Formula & Space group & Case & Theory & Result \\
\hline
Mo4InC2As & P-6m2 & - & hybrid DFT (HSE06) & calculated bandgap 0.00 eV \\
trigonal MnNi₂Te₂ & P3̄m1 & double counting: fixed, bands: r2scan, kelvin: 600 & r2SCAN+DMFT at 600 K with a fixed double counting & magnetic-ion character at the poorer band edge in DMFT, set to 0 if gapless or if a wide band determines the gap 0.00 %; mean persistent Mn moment (DMFT) 4.09 μ_B \\
F4̄3m InSb(100)/P3̄m1 La₂O₃(0001) junction & - & - & r2SCAN+rVV10 & work of separation 0.566 J/m^2; minimum distance across the interface d_min 2.17 Å; interfacial dipole 0.866 eV \\
triclinic Nb₃InLiCl₉(100) surface & P1̄ & Li-terminated, with In beneath, from the bulk band edges & hybrid DFT (HSE06) & E_vac − E_VBM 5.13 eV \\
monoclinic SnCdCu₂Se₃S & Cm & - & DFT (r2SCAN) & E_g (r2SCAN, no SOC) 0.07 eV \\
Pnma LaAsTe(100) on I-42d CuGaSe2(110) & - & - & r2SCAN+rVV10 with HSE06 band edges & valence band offset ΔE_v (positive if lower in CuGaSe₂) 0.958 eV; conduction band offset ΔE_c (positive if lower in CuGaSe₂) 0.0497 eV \\
BaIn6 & P4/nbm & - & DFT (r2SCAN) & nearest-neighbour spacing d(In–In) 2.85 Å; nearest-neighbour bond length d(Ba–In) 3.65 Å \\
tetragonal Sn₂InPt₉ & P4/mmm & - & hybrid DFT (HSE06) & average DOS within approximately ±0.4 eV of the Fermi level 0.379 states/eV per atom \\